Formula; Space group; Functional; Result
Ca3 Ni4 O8; R3̄m; r2SCAN+U; "volume of the conventional unit cell (hexagonal axes) 510.8 Å³; number of formula units Z 3; volume per atom 11.35 Å³"
Ag2GaAlO4; P-3m1; r2SCAN meta-GGA; "unit-cell volume 91.92 Å³; number of formula units Z 1"
Nb1 Ta4 W5; Cmmm; PET-MAD-S 1.6 (machine-learned potential); volume of the unit cell (20 atoms) 338.1 Å³
HgBr₂ (mercury dibromide); R3̄m; r2SCAN+rVV10; "unit cell volume (hexagonal axes) 265.0 Å³; number of atoms in the cell 9; volume per atom 29.44 Å³"
YHBrI; P-3m1; rev-vdW-DF2; "cell volume V 192.6 Å³; number of atoms in the cell 8; volume per atom 24.07 Å³"
Hf2 O6 Zr1; C222; DFT (PBE); "cell volume (Z = 2) 447.4 Å³; volume per atom 24.85 Å³"
TaAg2; Cmcm; SOGGA; volume of the conventional unit cell (12 atoms) 199.5 Å³
Ge1 Ni1 Pd3 Pt2 Si2; Pm; DFT (PBEsol); unit cell volume (Z = 1) 124.5 Å³